Simulation summary

Ba4GdSbO8 (Cmmm), 121Sb Mössbauer spectrum / DFT-r2SCAN / Sb Mössbauer isomer shift with respect to InSb: 8.05 mm/s / nuclear quadrupole coupling constant of antimony: -0.61 mm/s / antimony electric field gradient (Vzz): 1.40 ×10²¹ V/m² / antimony electric field gradient (EFG) asymmetry parameter: 0.67
In2Ni2Te (P-6m2) / PET-OMat-S (machine-learned potential) / lowest optical-branch frequency at the BZ center (negative for an imaginary mode): 36.98 cm-1
HfMg2MnO6 (R3) / r2SCAN+U / formation energy relative to the convex hull: 83 meV/atom / mass density: 6.02 g/cm³ / ΔHf (incl. SOC): -2.905 eV atom⁻¹
CaAu2Zn2 (I4/mmm) / DFT-r2SCAN / average QTAIM atomic volume of Ca: 14.0 Å³ / average QTAIM atomic volume of Au: 27.6 Å³ / average QTAIM atomic volume of Zn: 15.1 Å³
CuLi4Ni7 (Pm) / DFT-PBEsol / net spin moment: 0.2 μB/atom
amorphous ZrO2/largely disordered Cu3Zr interface, with 7 O/nm² at the interface / DFT-r2SCAN (remark: a learned potential made the glass; this method failed its lab check) / Φm,eff: 3.934 eV
Sb2Te2Se (R3m) / r2SCAN+rVV10 and r2SCAN / maximum TSM electromechanical coupling k²: 5.6 % / maximum e31,f: 2.87 C m⁻² / highest piezoelectric harvester figure of merit: 3.2 GPa
F7SrTa (P2_1/m) / DFT-r2SCAN / bulk elastic modulus: 59 GPa
CsTlThBr6 (P-31c) / r2SCAN+rVV10 / average volume per atom: 41 Å³ per atom
nickel(II) perrhenate (NiRe2O8) (C2/m) / r2SCAN+U+rVV10 / vib. free energy (50 K): 74 meV/atom / vib. free energy (100 K): 72 meV/atom / vib. free energy (200 K): 59 meV/atom / vib. free energy (298 K): 39 meV/atom / vib. free energy (600 K): -57 meV/atom / vib. free energy (1000 K): -237 meV/atom
AsPd8 (Cmmm), double counting: fixed, bands: r2scan, kelvin: 600 / r2SCAN+DMFT at 600 K with a fixed double counting / magnetic-ion contribution to the states at the poorer edge of the DMFT gap (0 if there is no gap or a wide band sets it): 0.00 %
Al2AsSb (P-6m2), (3+3) SL / DFT-r2SCAN / heat of formation: -0.1 eV atom⁻¹
Mg3Pt3Zn2 (Immm) / DFT-r2SCAN / G-modulus: 56.4 GPa / Young's modulus (Y): 147 GPa / Poisson's ratio: 0.31 / mass density: 10.8 g/cm³ / bulk modulus under hydrostatic loading: 127 GPa / universal anisotropy index (5G_V/GR + KV/KR − 6): 1.1
N (P-1), +0.75% uniaxial strain along [010] / HSE06+BSE / ground-state direct-exciton binding energy: 5.921 eV / energy of the lowest optically active exciton: 7.551 eV / n at 589 nm including e–h interaction: 1.413 [experiment: unstrained N2 (solid): refractive index 1.22 (4 K)]
AuNb2Sn(101) (I4/mmm), a half-occupied layer of Sn termination above Nb / DFT-r2SCAN / mean in-plane tensile surface stress: 1.9 N/m
Al0.8125Ga0.1875As/ZnSe on GaAs(110) / HSE06 + spin-orbit coupling / VBM of the first layer relative to the second layer: 0.615 eV / theoretical bandgap of the first layer: 1.961 eV / theoretical bandgap of the second layer: 2.318 eV